DFT results

Task: estimate the rev-vdW-DF2 result for ZrW2N3 in P-3m1.
Answer: volume of the unit cell 64.25 Å³ and number of atoms in the cell 6

Task: estimate the r2SCAN+rVV10 result for orthorhombic Sc(OH)2Br in Pna2_1.
Answer: conventional cell volume (Z = 4) 322.8 Å³

Q: What does r2SCAN give for triclinic Pb2Si15O32 in P1?
A: The unit cell volume (49 atoms) is 765.4 Å³.

Task: estimate the HSE06 result for Li7Fe6O13 in P1.
Answer: volume of the conventional unit cell 230.9 Å³ and number of formula units Z 1

Task: estimate the PET-OMat-S (machine-learned potential) result for Zn2Hg2Se2STe in Pm.
Answer: unit-cell volume 219.9 Å³ and number of atoms in the cell 8

Q: What does rVV10 give for antiperovskite Co3MgC?
A: The unit cell volume is 54.51 Å³, the number of formula units Z is 1 and the volume per atom is 10.90 Å³.

Q: What does PET-OMAD-S (machine-learned potential) give for RbBe2F5 in C2?
A: The unit cell volume is 231.3 Å³, the number of formula units Z is 2 and the volume per atom is 14.46 Å³.

Q: What does PBEsol give for trigonal Fe2Ga2Ge in P-3m1 (remark: not the ground state)?
A: The unit cell volume is 68.61 Å³ and the number of atoms in the cell is 5.

Task: estimate the optB88-vdW result for SnMgO2 in P4mm.
Answer: unit cell volume (4 atoms) 70.90 Å³

Q: What does optB88-vdW give for orthorhombic ThSe2 (thorium diselenide) in Pnma?
A: The unit cell volume is 310.7 Å³ and the number of formula units Z is 4.

Task: estimate the WC result for KBiF6 in P42/mcm.
Answer: unit cell volume 289.7 Å³ and number of formula units Z 2

Task: estimate the PBEsol result for tetragonal Ta3AgAu in I4mm (remark: doubtful: it relaxed to a cell whose proportions differ from the given one's by over 8%).
Answer: volume of the unit cell (Z = 2) 171.8 Å³

Q: What does r2SCAN give for La3GdO in Pm-3m?
A: The conventional cell volume (5 atoms) is 141.1 Å³.

Task: estimate the N12 result for tetragonal Mg2SeTe in P4/mmm.
Answer: volume of the conventional unit cell (4 atoms) 91.12 Å³

Q: What does HSE06 give for tetragonal CuAg2InTiSe4 in P-42m?
A: The conventional cell volume is 246.4 Å³ and the number of formula units Z is 1.

Task: estimate the rev-vdW-DF2 result for SnMoTe4 in P2/m.
Answer: unit cell volume 172.5 Å³, number of atoms in the cell 6 and volume per atom 28.74 Å³